Computed values

We ran r2SCAN meta-GGA on the (001) surface of La2Rh2Ga [Cmce] (ending in La over 2 Rh) and found that its vacuum work function is 2.4 eV.
When a slab cut parallel to the (001) plane of Cu2Al (around 11 Å in thickness) is calculated with WC, the vacuum work function is 4.5 eV.
When LaIrGe2 (100) [Cmcm, #63] is calculated with r2SCAN meta-GGA, the vacuum work function is 3.9 eV.
When ScPt2In (111) [Fm-3m, #225] is calculated with r2SCAN meta-GGA, the vacuum work function is 4.5 eV.
When In3Ga2Sn2 (100) [C2/m, #12] (10.2 Å thick layer) is calculated with r2SCAN meta-GGA, the vacuum work function is 4.1 eV.
We ran r2SCAN meta-GGA on the (10-1) surface of Y5ZrN6 [C2/m] (ending in N over Y5ZrN4) and found that its vacuum work function is 1.9 eV.
When the (0001) surface of 3R-CaGe2 [R-3m] (ending in Ca over Ge) is calculated with r2SCAN meta-GGA, the vacuum work function is 3.6 eV.
We ran r2SCAN meta-GGA on Ti2Co2AlSi (201) [P21/m, #11] and found that its vacuum work function is 4.2 eV.
We ran r2SCAN meta-GGA on the (013) surface of Hf3Os [Immm] and found that its vacuum work function is 3.8 eV.
When a slab cut parallel to the (10-10) plane of BaCu2Al (ca. 7 Å thick, in the ordered crystal's own setting, outermost Cu sites occupied by Co) is calculated with GGA-PBEsol, the vacuum work function is 3.1 eV.
When GdCu (111) [Pm-3m, #221] (terminated by half a plane of Cu over Gd) is calculated with r2SCAN meta-GGA, the vacuum work function is 2.9 eV.
We ran r2SCAN meta-GGA on MnFe2Co3 (110) [P4/mmm, #123] and found that its vacuum work function is 4.8 eV.
When the (101) surface of MgTi [P4/nmm] (13.7 Å film) is calculated with DFT-LDA, the vacuum work function is 3.7 eV.
When the (110) surface of antiperovskite Mn3NiN [Pm-3m] (ending in half a plane of Mn over MnNiN) is calculated with r2SCAN meta-GGA, the vacuum work function is 3.6 eV.
We ran r2SCAN+rVV10 on Cr2TiTe4 (001) [C2/m, #12] (terminated by Cr over Te) and found that its vacuum work function is 4.0 eV.
When TaCoNiSi3 (11-20) [R3m, #160] (9.6 Å thick layer) is calculated with r2SCAN meta-GGA, the vacuum work function is 4.6 eV.
We ran GGA-PBEsol on Pt3Cu4Al (11-20) [R3m, #160] (4.1 Å thick layer) and found that its vacuum work function is 4.9 eV.
When PtAg (10-11) [R-3m, #166] (9.6 Å thick layer) is calculated with HSEsol, the vacuum work function is 4.8 eV.
When the (001) surface of Ti2IrRh [Cmcm] (8.5 Å film) is calculated with BEEF-vdW, the vacuum work function is 4.6 eV.
We ran HSE06 hybrid DFT on W4Mn (100) [I4/m, #87] (3.4 Å thick layer) and found that its vacuum work function is 3.9 eV.
We ran r2SCAN meta-GGA on Ce2CrN3 (001) [Immm, #71] (terminated by N over Ce) and found that its vacuum work function is 2.5 eV.
When Co2CuGe2 (013) [Pmma, #51] is calculated with r2SCAN meta-GGA, the vacuum work function is 4.7 eV.
When ErPdTl (11-20) [P-62m, #189] (terminated by 2 Er over Tl) is calculated with r2SCAN meta-GGA, the vacuum work function is 3.7 eV.
We ran GGA-PBEsol on the (101) surface of Sr5CaZn4 [P4/mmm] (11.3 Å film) and found that its vacuum work function is 3.0 eV.